Calculated properties

Within DFT (r2SCAN), CaYAu2 (space group P4/mmm) is found to have a unit cell volume (Z = 1) of 93.72 Å³.

Within DFT (r2SCAN), LuTa3O9 (space group Pnma) is found to have a volume of the unit cell (Z = 4) of 595.8 Å³ and a volume per atom of 11.46 Å³.

KInS2 (space group C2/c) was studied in hybrid DFT (HSE06), where its volume of the conventional unit cell equals 1838 Å³ and its number of formula units Z equals 16.

Within HSE06+D3, As2Te2S (space group C2/m) is found to have a cell volume (Z = 4) of 524.1 Å³.

Within revTPSS, Zr5Co2 (space group C2/c) is found to have a unit-cell volume of 539.8 Å³ and a number of atoms in the cell of 28.

LaAu5 (space group F-43m) was studied in SevenNet-0 (machine-learned potential), where its unit cell volume (24 atoms) equals 506.0 Å³.

Within DFT (r2SCAN), Mg2IrGe2 (space group C2/m) is found to have a unit cell volume of 358.4 Å³ and a number of formula units Z of 4.

Within DFT-LDA, BSeF (space group Amm2) is found to have a unit cell volume (6 atoms) of 109.5 Å³.